According to LDA+U, Mo1 O6 Te1 (Pm) has a unit cell volume of 91.63 Å³ and a number of atoms in the cell of 8.

According to GFN1-xTB (tight binding), C2 Ge3 Si7 (Cm) has a unit cell volume of 457.7 Å³ and a number of formula units Z of 2.

At the r²SCAN level, Ni1 P1 Si1 (F-43m) shows a volume of the conventional unit cell of 163.2 Å³ and a number of formula units Z of 4.

At the SevenNet-0 (machine-learned potential) level, intermetallic NbCo5 (Cmmm) (remark: doubtful: it relaxed to a cell whose proportions differ from the given one's by over 8%) shows a volume of the unit cell of 140.2 Å³ and a number of atoms in the cell of 12.

At the TM level, C40 TiSi2 (P6222) shows a unit cell volume of 124.0 Å³ and a number of formula units Z of 3.

According to r²SCAN, Ga8 P1 Sb7 (P3m1) has a unit cell volume of 441.9 Å³ and a number of formula units Z of 1.

According to DFT-LDA, intermetallic Ta3W3Mo2 (Cmm2) has a unit cell volume (Z = 2) of 254.3 Å³.

According to r2SCAN+rVV10, LiClO4·3H2O (P63mc) has a unit cell volume of 260.4 Å³, a number of atoms in the cell of 30 and a volume per atom of 8.680 Å³.

At the HSE06+D3 level, BiGaO3 (bismuth gallium oxide) (R3c) shows a volume of the unit cell (hexagonal axes, Z = 6) of 351.9 Å³.

At the PET-OMAD-S (machine-learned potential) level, wurtzite tin monocarbide shows a unit cell volume (4 atoms) of 63.78 Å³.

According to PET-MAD-S 1.6+D3(BJ) (machine-learned potential), Mo2 S3 Te5 W2 (Pm) has a cell volume V of 276.7 Å³ and a number of formula units Z of 1.

According to GGA-PBE, Li2FeN (lithium iron nitride) (P6/mmm) has a conventional cell volume of 42.88 Å³ and a number of atoms in the cell of 4.

At the MACE-MPA-0 (machine-learned potential) level, intermetallic FeCo6Pd (Pmm2) shows a cell volume V of 93.98 Å³ and a number of formula units Z of 1.

At the r2SCAN+rVV10 level, S3 Se1 Sn1 W1 (Pm) shows a unit cell volume of 133.8 Å³ and a number of atoms in the cell of 6.

At the r²SCAN level, intermetallic Ni3Sn4 (C2/m) shows a unit cell volume of 248.4 Å³, a number of formula units Z of 2 and a volume per atom of 17.74 Å³.

According to r²SCAN, Si1 Te3 Tl3 (R-3) has a cell volume V (hexagonal axes) of 1474 Å³ and a number of atoms in the cell of 42.